Computed values

At the r²SCAN level, the barium platinum zirconium oxide Ba<sub>3</sub>Pt<sub>2</sub>ZrO<sub>9</sub> (space group P6<sub>3</sub>/mmc, hexagonal) (at 300 K) shows a 50% thermal conductivity accumulation frequency of 56 cm-1 and a 90% thermal conductivity accumulation frequency of 261 cm-1. According to r²SCAN, the magnesium hafnium zirconium nitride Mg<sub>3</sub>Hf<sub>2</sub>ZrN<sub>6</sub> (space group C2/m, monoclinic) (at 600 K) has a 50% thermal conductivity accumulation frequency of 74 cm-1 and a 90% thermal conductivity accumulation frequency of 297 cm-1. At the r2SCAN+rVV10 level, the lead selenide PbSe (space group Cm, monoclinic) (at 300 K) shows a 50% thermal conductivity accumulation frequency of 25 cm-1 and a 90% thermal conductivity accumulation frequency of 55 cm-1. According to r2SCAN+rVV10, YbOBr (space group P4/nmm, tetragonal) (at 600 K) has a 50% thermal conductivity accumulation frequency of 79 cm-1 and a 90% thermal conductivity accumulation frequency of 457 cm-1. According to r²SCAN, the Li-Sr-Bi compound Li<sub>4</sub>SrBi<sub>2</sub> (space group R-3m, rhombohedral) (at 300 K) has a 50% thermal conductivity accumulation frequency of 38 cm-1 and a 90% thermal conductivity accumulation frequency of 70 cm-1. According to r²SCAN, Y2GaSbO7 (space group Imma) (at 300 K) has a 50% thermal conductivity accumulation frequency of 67 cm-1 and a 90% thermal conductivity accumulation frequency of 254 cm-1. According to r²SCAN, Ca<sub>4</sub>TbO(BO<sub>3</sub>)<sub>3</sub> (space group Cm, monoclinic) (at 300 K) has a 50% thermal conductivity accumulation frequency of 73 cm-1 and a 90% thermal conductivity accumulation frequency of 306 cm-1. According to r2SCAN+rVV10, the calcium cadmium arsenide Ca<sub>2</sub>CdAs<sub>2</sub> (space group Cmc2<sub>1</sub>, orthorhombic) (at 300 K) has a 50% thermal conductivity accumulation frequency of 36 cm-1 and a 90% thermal conductivity accumulation frequency of 119 cm-1. At the r²SCAN level, the copper zinc chromium selenide CuZnCr<sub>4</sub>Se<sub>8</sub> (space group F-43m, cubic) (at 600 K) shows a 50% thermal conductivity accumulation frequency of 47 cm-1 and a 90% thermal conductivity accumulation frequency of 107 cm-1. According to r²SCAN, the strontium aluminum hydride SrAlH<sub>5</sub> (space group Pbcm, orthorhombic) (at 600 K) has a 50% thermal conductivity accumulation frequency of 63 cm-1 and a 90% thermal conductivity accumulation frequency of 530 cm-1. At the r²SCAN level, SrGeO<sub>3</sub> (space group C2/c, monoclinic) (at 300 K) shows a 50% thermal conductivity accumulation frequency of 58 cm-1 and a 90% thermal conductivity accumulation frequency of 345 cm-1. At the r²SCAN level, BaAu2(SO4)4 (space group C2/m) (at 300 K) shows a 50% thermal conductivity accumulation frequency of 41 cm-1. At the r²SCAN level, CuGaTeS (space group Cc) (at 300 K) shows a 50% thermal conductivity accumulation frequency of 37 cm-1 and a 90% thermal conductivity accumulation frequency of 63 cm-1. At the r2SCAN+rVV10 level, the indium aluminum antimonide In<sub>2</sub>AlSb<sub>3</sub> (space group I-4m2, tetragonal) (at 600 K) shows a 50% thermal conductivity accumulation frequency of 29 cm-1 and a 90% thermal conductivity accumulation frequency of 76 cm-1. At the r²SCAN level, hexagonal close-packed Re (at 300 K) shows a 50% thermal conductivity accumulation frequency of 117 cm-1 and a 90% thermal conductivity accumulation frequency of 149 cm-1. According to r2SCAN+rVV10, monoclinic SiAs (space group C2/m) (at 300 K) has a 50% thermal conductivity accumulation frequency of 61 cm-1 and a 90% thermal conductivity accumulation frequency of 132 cm-1. According to r²SCAN, AgCrTiS4 (space group I212121) (at 300 K) has a 50% thermal conductivity accumulation frequency of 42 cm-1 and a 90% thermal conductivity accumulation frequency of 144 cm-1. At the r2SCAN+rVV10 level, Rb3Sc3HfSe8 (space group R-3m) (at 600 K) shows a 50% thermal conductivity accumulation frequency of 35 cm-1 and a 90% thermal conductivity accumulation frequency of 174 cm-1. According to r2SCAN+rVV10, the indium aluminum antimonide InAl<sub>3</sub>Sb<sub>4</sub> (space group P-43m, cubic) (at 300 K) has a 50% thermal conductivity accumulation frequency of 39 cm-1 and a 90% thermal conductivity accumulation frequency of 90 cm-1.